Compound  Space group  Method  Result
Pd14MgSb  P4/mmm  r2SCAN meta-GGA  unscreened Drude plasma energy 3.89 eV; minimum Drude plasma frequency over polarization directions 3.57 eV; plasmonic figure of merit −ε′/ε″ at 633 nm 0.61; opaque-surface solar absorptance α_sol 31 %; visible light transmittance of a 10 nm film 24 %; spectral width of the hyperbolic regime 0.00 eV
GaZn2Ca4  R-3m  r2SCAN meta-GGA  unscreened Drude plasma energy 3.28 eV; lowest volume plasmon energy E_p 9.68 eV; plasmonic figure of merit −ε′/ε″ at 633 nm 1.1; opaque-surface solar absorptance α_sol 32 %; visible light transmittance of a 10 nm film 44 %; spectral width of the hyperbolic regime 0.00 eV
Pt2Sr3P3  Cmcm  r2SCAN meta-GGA  unscreened Drude plasma energy 2.50 eV; minimum Drude plasma frequency over polarization directions 1.18 eV; lowest volume plasmon energy E_p 14.53 eV; opaque-surface solar absorptance α_sol 61 %; visible light transmittance of a 10 nm film 41 %; spectral width of the hyperbolic regime 0.54 eV
Ru2UGd  P4/mmm  r2SCAN meta-GGA  unscreened Drude plasma energy 3.68 eV; minimum Drude plasma frequency over polarization directions 2.78 eV; lowest volume plasmon energy E_p 13.12 eV; opaque-surface solar absorptance α_sol 40 %; visible light transmittance of a 10 nm film 19 %; spectral width of the hyperbolic regime 0.00 eV
Mn2Pu  R-3m  r2SCAN meta-GGA  unscreened Drude plasma energy 2.74 eV; minimum Drude plasma frequency over polarization directions 2.62 eV; lowest volume plasmon energy E_p 13.97 eV; plasmonic figure of merit −ε′/ε″ at 633 nm 0.22; opaque-surface solar absorptance α_sol 38 %; visible light transmittance of a 10 nm film 20 %
Ni7Cr  P4/mmm  r2SCAN meta-GGA  unscreened Drude plasma energy 4.67 eV; minimum Drude plasma frequency over polarization directions 4.59 eV; plasmonic figure of merit −ε′/ε″ at 633 nm 0.52; opaque-surface solar absorptance α_sol 29 %; visible light transmittance of a 10 nm film 14 %; mean imaginary part of the interband dielectric function from 800 to 2500 nm 53
In4Sc3Ca  R-3m  r2SCAN meta-GGA  unscreened Drude plasma energy 3.39 eV; lowest volume plasmon energy E_p 12.28 eV; opaque-surface solar absorptance α_sol 43 %; visible light transmittance of a 10 nm film 21 %; spectral width of the hyperbolic regime 0.00 eV; mean imaginary part of the interband dielectric function from 800 to 2500 nm 30
In2ScLa  P4/mmm  r2SCAN meta-GGA  unscreened Drude plasma energy 3.53 eV; minimum Drude plasma frequency over polarization directions 2.91 eV; lowest volume plasmon energy E_p 11.97 eV; plasmonic figure of merit −ε′/ε″ at 633 nm 0.07; opaque-surface solar absorptance α_sol 41 %; visible light transmittance of a 10 nm film 21 %